First-principles data

## ordered Hf₀.₁₂₅Zr₀.₈₇₅ (space group Immm)
r2SCAN results
shear modulus G: 46.7 GPa
elastic modulus: 121 GPa
Poisson's ratio σ: 0.29
crystal density: 7.34 g/cm^3
bulk modulus −V(∂P/∂V): 95.9 GPa
A^U: 0.29

## K₂Au₃ intermetallic (space group Immm)
r2SCAN results
shear modulus G: 16.5 GPa
elastic modulus: 43.5 GPa
Poisson's ratio σ: 0.32
crystal density: 8.24 g/cm^3
bulk modulus −V(∂P/∂V): 36.4 GPa
A^U: 2.1

## La₂PdInO₆ (lanthanum palladium indium oxide) (space group P2₁/c)
r2SCAN results
shear modulus G: 52.9 GPa
elastic modulus: 143 GPa
Poisson's ratio σ: 0.35
crystal density: 7.23 g/cm^3
bulk modulus −V(∂P/∂V): 155 GPa
A^U: 0.18

## FeSn₄ intermetallic (space group P4/mmm)
r2SCAN results
shear modulus G: 36.9 GPa
elastic modulus: 91.8 GPa
Poisson's ratio σ: 0.25
crystal density: 7.29 g/cm^3
bulk modulus −V(∂P/∂V): 60.0 GPa
A^U: 0.55

## Mg₂NiGe₂ (magnesium nickel germanide) (space group C2/m)
r2SCAN results
shear modulus G: 35.4 GPa
elastic modulus: 93.3 GPa
Poisson's ratio σ: 0.32
crystal density: 5.00 g/cm^3
bulk modulus −V(∂P/∂V): 85.1 GPa
A^U: 1.5

## KMoO2 (space group P-1)
r2SCAN results
shear modulus G: 59 GPa
elastic modulus: 151 GPa

## Sr₄BiO₇ (strontium bismuth oxide) (space group P2₁)
r2SCAN results
shear modulus G: 41 GPa
elastic modulus: 106 GPa

## CuGa₅O₈ (copper gallium oxide) (space group F4̄3m)
r2SCAN results
shear modulus G: 64.7 GPa
elastic modulus: 174 GPa
Poisson's ratio σ: 0.35
crystal density: 6.22 g/cm^3
bulk modulus −V(∂P/∂V): 188 GPa
A^U: 0.20

## MnSiF₆ (space group R3̄)
r2SCAN+U results
shear modulus G: 28.7 GPa
elastic modulus: 63.4 GPa
Poisson's ratio σ: 0.11
crystal density: 3.43 g/cm^3
bulk modulus −V(∂P/∂V): 22.7 GPa
A^U: 4.4

## TiNb₃O₆ (titanium niobium oxide) (space group R3̄)
r2SCAN results
shear modulus G: 79 GPa
elastic modulus: 205 GPa

## In2BiTe (space group P4/mmm)
r2SCAN+rVV10 results
shear modulus G: 25 GPa
elastic modulus: 64 GPa

## Ag₄Cd₂Al₃ intermetallic (space group R3̄m)
PBEsol results
shear modulus G: 21 GPa
elastic modulus: 58 GPa